Calculations on InAl3P4 in P-43m with r2SCAN yield a lattice dilation term of the bandgap temperature coefficient at 300 K of 0.01 meV/K, a band gap shift due to zero-point lattice expansion of 6 meV and a lattice-expansion term of the band-gap renormalisation at 300 K of 7 meV. With r2SCAN, we obtain for ordered BeSn0.5Si0.5P2 in No. 82 a bandgap temperature coefficient dE_g/dT at 300 K of -0.26 meV/K, a ΔEg(ZPR) of -75 meV, a band gap renormalization at 300 K of -122 meV, a band gap shift ΔEg at 300 K relative to 0 K of -47 meV and an average electronic permittivity εel of 9.30.